Computed values

1. InTi₃Ag₂ intermetallic [#123]: optB88-vdW (remark: doubtful; another spin order may be lower) total magnetic moment 1.25 μB/formula unit
2. monoclinic WO₂: r2SCAN+D4 total magnetic moment 0.00 μB/formula unit
3. FeCuSn [Cmcm]: GAM total magnetic moment 0.00 μB/formula unit
4. NaAcTcO₄ (sodium actinium technetium oxide) [#39]: r2SCAN meta-GGA total magnetic moment 0.00 μB/formula unit
5. WCo₂ intermetallic [#227]: MS0 (remark: another spin order may be lower) total magnetic moment 3.12 μB/formula unit
6. Mo4Cr5 [I4/mmm]: r2SCAN meta-GGA total magnetic moment 0.00 μB/formula unit
7. EuPtCd [Pnma]: PBE+U total magnetic moment 7.09 μB/formula unit
8. IrNi₂Au intermetallic [#47]: GGA-PBE (remark: doubtful; another spin order may be lower) total magnetic moment 1.29 μB/formula unit
9. Fe₆AlGe (iron aluminum germanide) [#123]: r2SCAN meta-GGA total magnetic moment 14.74 μB/formula unit
10. Na₄Li₃Mo₃O₁₂Cl [#218]: r2SCAN meta-GGA total magnetic moment 0.00 μB/formula unit
11. Li₂Mg₂In intermetallic [#166]: GGA-PBE total magnetic moment 0.00 μB/formula unit
12. Mo₃Si₂ (molybdenum silicide) [#127]: r2SCAN meta-GGA total magnetic moment 0.00 μB/formula unit